First-principles data

With BEEF-vdW, we obtain for orthorhombic CsAuZnTe2 (Cmme, orthorhombic) a unit-cell volume (20 atoms) of 749.7 Å³ and a volume per atom of 37.48 Å³.
Calculations on Cs2NaHoI6 (I4/m) with r2SCAN+rVV10 yield a unit-cell volume of 872.6 Å³ and a number of atoms in the cell of 20.